DFT-r2SCAN run on Hf4CuCa23O32(0 1 0) slab (Cm, monoclinic) (remark: perhaps lowered by a distortion) finished: surface energy = 1.53 J/m²
r2SCAN+rVV10 run on GeSb2S4(0001) slab (R-3m, rhombohedral) finished: surface energy = 0.15 J/m²
HISS run on In5N2P2Sb(1 0 0) slab (I-4m2, tetragonal), thickness t = 3.9 Å (remark: doubtful: it includes the strain energy of another functional's geometry) finished: surface energy = 0.44 J/m²
DFT-r2SCAN run on Sr2SiO4(1 1 3) slab (Cmc21, orthorhombic) (remark: perhaps lowered by a distortion) finished: surface energy = 0.55 J/m²
HISS run on AlTaB(1 0 0) slab (Cmcm, orthorhombic), thickness t = 8.2 Å (remark: doubtful: it includes the strain energy of another functional's geometry) finished: surface energy = 3.35 J/m²
DFT-HSE06 run on Bi4Sc5Te(1 1 0) slab (I4/m, tetragonal), thickness t = 13.2 Å (remark: doubtful: it includes the strain energy of another functional's geometry) finished: surface energy = 0.78 J/m²
DFT-r2SCAN run on β-PdH(3 3 1) slab, terminated by a half-occupied layer of H, with Pd beneath finished: surface energy = 0.90 J/m²
r2SCAN+rVV10 run on Cu2BeSiTe4 (I-42m), (102) surface, ending in Cu2BeSiTe4 over Cu2BeSiTe4 finished: surface energy = 0.55 J/m²
DFT-r2SCAN run on Cr3Si4(1 0 1) slab (I4/mmm, tetragonal), Si-terminated, with Cr, Si, Cr, Si and Cr beneath finished: surface energy = 2.65 J/m²
RPBE run on Pd4B(0 1 0) slab (C2/c, monoclinic) finished: surface energy = 1.15 J/m²
DFT-r2SCAN run on Ag2AuPt(11-20) slab (P-6m2, hexagonal), thickness t = 5.6 Å finished: surface energy = 1.31 J/m²
DFT-r2SCAN run on Bi2BaO5(0 1 0) slab (Cmcm, orthorhombic), terminated by 2 O, with Ba beneath finished: surface energy = 0.48 J/m²
DFT-r2SCAN run on L12 Au3Pt(2 2 1) slab finished: surface energy = 1.19 J/m²
r2SCAN+rVV10 run on ordered Sn0.125Ge0.875(1 1 0) slab (P-43m, cubic) finished: surface energy = 1.18 J/m²
DFT-r2SCAN run on Ag2SiS3(1 0 0) slab (Cmc21, orthorhombic), AgS-terminated, with SiS beneath finished: surface energy = 0.17 J/m²
DFT-r2SCAN run on In7Zn8ScP8S8(3 2 3) slab (P1, triclinic) finished: surface energy = 0.57 J/m²
DFT-r2SCAN run on NaInS2 (P-4m2), (100) surface finished: surface energy = 0.43 J/m²
r2SCAN+rVV10 run on Rb5TlSe4 (Pmmn), (001) surface finished: surface energy = 0.31 J/m²
PET-OMat-S (machine-learned potential) run on Ru2TbP2(1 0 0) slab (I4/mmm, tetragonal), thickness t = 4.0 Å finished: surface energy = 1.78 J/m²
DFT-r2SCAN run on tetragonal ScKRb2F6(1 1 0) slab finished: surface energy = 0.40 J/m²
MACE-MPA-0 (machine-learned potential) run on VZr2Si2(1 0 0) slab (P4/mbm, tetragonal), thickness t = 9.9 Å finished: surface energy = 2.35 J/m²
DFT-r2SCAN run on RuAl15Y16O48(1 -1 1) slab (P-1, triclinic) finished: surface energy = 1.65 J/m²
DFT-r2SCAN run on ZnY5Se4(0 0 1) slab (I4/m, tetragonal) finished: surface energy = 0.70 J/m²
DFT-r2SCAN run on Mn2GaGe (P4/mmm), (101) surface finished: surface energy = 1.11 J/m²